First-principles data

When the CrB-type vanadium monoboride (010) surface (outermost layer V, subsurface B) is calculated with DFT (r2SCAN), the mean in-plane tensile surface stress is 2.5 N/m.

When CuRb$_{2}$AsO$_{4}$ (P2$_{1}$/m) is calculated with r2SCAN shifted to the HSE06 gap, the direct absorption onset at α = 1 μm⁻¹ is 4.61 eV, the theoretical onset–gap separation (E$_{onset}$ − E$_{gap}$) is 1.10 eV, the direct absorption onset at α = 10 μm⁻¹ is 4.80 eV, the direct optical absorption coefficient α at λ = 589 nm is 0.00 per μm and the ideal solar cell efficiency η (thickness L = 0.5 μm, direct absorption) is 0.0 %.

We ran DFT (r2SCAN) on DyPtP (P-6m2) and found that its ρλ figure of merit along the worst transport axis is 19.2 ×10⁻¹⁶ Ω m².

We ran r2SCAN+rVV10 on a learned potential's paths on Rb diffusion via vacancies in Rb$_{6}$Cl$_{5}$ (C2/m) (ion charge: 1, path: the easiest that leads in all three directions) and found that its 3D migration barrier is 0.57 eV.